simple cubic Bi (Pm-3m) | DFT-PBE | unit cell volume 35.21 Å³ | number of atoms in the cell 1
LiNbSe3 (C2/m) | DFT-PBEsol | unit cell volume 422.2 Å³ | number of formula units Z 4
NbIr (P4/mmm) | optB88-vdW | unit cell volume 32.36 Å³ | number of formula units Z 1
beryllonite (NaBePO4) (P21/c) | DFT (r2SCAN) | unit cell volume 895.4 Å³ | number of atoms in the cell 84
Ir4SnSb3 (R3) | DFT (r2SCAN) | unit cell volume (hexagonal axes) 448.3 Å³ | number of formula units Z 3
CaBeO2 (P3121) | hybrid DFT (HSE06) | unit cell volume 125.6 Å³ | number of atoms in the cell 12
Mn11SiO24 (Cmmm) | r²SCAN+U | unit cell volume (72 atoms) 655.9 Å³ | volume per atom 9.110 Å³
AuCu3 (Pmm2) | DFT (r2SCAN) | unit cell volume (Z = 1) 52.85 Å³ | volume per atom 13.21 Å³
Mg2PbSe3 (P21/m) | PET-OMat-S (machine-learned potential) | unit cell volume (Z = 2) 287.0 Å³ | volume per atom 23.92 Å³
TlKS5 (Cm) | DFT-PBEsol | unit cell volume (14 atoms) 361.8 Å³ | volume per atom 25.84 Å³
Mg2OS (Cm) | r²SCAN+D3(BJ)-ATM | unit cell volume 254.0 Å³ | number of formula units Z 4
Se (Pm-3m) | PET-OMAD-S (machine-learned potential) | unit cell volume (1 atom) 21.60 Å³
PbZnP2 (I-42d) | DFT-PBEsol | unit cell volume (Z = 4) 376.2 Å³
AlIn4N2Sb3 (Imm2) | DFT (r2SCAN) | unit cell volume 491.4 Å³ | number of atoms in the cell 20
InCuLu (P-62m) | DFT (r2SCAN) | unit cell volume (Z = 3) 178.3 Å³
SnAu3 (I4/mmm) | MACE-MPA-0 (machine-learned potential) | unit cell volume (8 atoms) 157.2 Å³ | volume per atom 19.65 Å³
RbCdYF6 (P312) | optB88-vdW | unit cell volume 176.0 Å³ | number of formula units Z 1
Ga2In5Sb7 (I-4m2) | DFT-PBEsol | unit cell volume (Z = 2) 919.7 Å³
Ga4YbMg (P-6m2) | DFT-PBEsol | unit cell volume 111.4 Å³ | number of atoms in the cell 6
ordered Sn0.25Si0.75 (R3m) | DFT-PBE | unit cell volume (hexagonal axes, 12 atoms) 288.0 Å³
AgYTe2 (P-421m) | r²SCAN+rVV10 | unit cell volume 235.0 Å³ | number of atoms in the cell 8
ZnSnAsSb (R3m) | PET-OMat-S (machine-learned potential) | unit cell volume (hexagonal axes) 353.0 Å³ | number of formula units Z 3
RhCo (R-3m) | DFT-PBE | unit cell volume (hexagonal axes) 76.79 Å³ | number of formula units Z 3 | volume per atom 12.80 Å³
Ga2MgO4 (Imma) | DFT (r2SCAN) | unit cell volume (Z = 8) 570.6 Å³
Sn2Te3 (R-3m) | r²SCAN+rVV10 | unit cell volume (hexagonal axes) 475.2 Å³ | number of atoms in the cell 15 | volume per atom 31.68 Å³
GaAsSe4 (P-42c) | r²SCAN+D3(BJ) | unit cell volume (12 atoms) 344.7 Å³
ZrTiSe4 (P2/m) | HSE06+D3(BJ) | unit cell volume 132.1 Å³ | number of formula units Z 1 | volume per atom 22.02 Å³
AuSiAsTe (I212121) | r²SCAN+rVV10 | unit cell volume (16 atoms) 405.0 Å³
Sc2AlN3 (P-3m1) | DFT-PBEsol | unit cell volume (Z = 1) 61.23 Å³
Fe2P2O7 (C2/m) | DFT (r2SCAN) | unit cell volume (22 atoms) 241.3 Å³ | volume per atom 10.97 Å³
Hf5ZrC2N4 (Cmmm) | DFT-PBE | unit cell volume (24 atoms) 289.0 Å³
Pb8Te (R-3m) | DFT (r2SCAN) | unit cell volume (hexagonal axes) 842.1 Å³ | number of atoms in the cell 27